Ba$_3$Cu$_2$Ga intermetallic (space group Cmcm) by r2SCAN => cell volume 1811 Å³, number of atoms in the cell 48
Ce$_2$CN$_2$O$_2$ (space group P-3m1) by PET-OMat-S (machine-learned potential) => volume of the unit cell 111.5 Å³, number of atoms in the cell 7, volume per atom 15.92 Å³
SrCaAgSb (space group F-43m) by WC => unit cell volume 444.8 Å³, number of formula units Z 4
SnGe$_2$C$_3$Si$_2$ (space group P1) by LDA => cell volume (Z = 1) 112.8 Å³
double perovskite Sr$_2$DyTaO$_6$ by r2SCAN => unit cell volume (20 atoms) 281.8 Å³
CaMgAuZn intermetallic (space group F-43m) by r2SCAN => conventional cell volume (Z = 4) 329.1 Å³
Rb4(O2)3 (space group Fdd2) by r2SCAN => cell volume V 1598 Å³, number of atoms in the cell 80
Rb$_2$Na$_4$Ag$_2$S$_3$O (space group Pm) by HSE06 => unit cell volume (Z = 1) 326.6 Å³
titanium tantalum niobium carbide (TiTaNbC$_3$) (space group I4mm) by SevenNet-0 (machine-learned potential) => unit cell volume (12 atoms) 131.8 Å³, volume per atom 10.99 Å³
AgGaS2 (space group Pmn21) by PBEsol => unit cell volume 169.6 Å³, number of formula units Z 2
NaAgMgSnO$_4$ (space group P2$_1$/c) by r2SCAN+rVV10 => unit cell volume (Z = 4) 390.1 Å³
rubidium potassium hydride (RbKH$_2$) (space group P4/mmm) by PET-OMAD-S (machine-learned potential) => volume of the conventional unit cell 96.67 Å³, number of formula units Z 1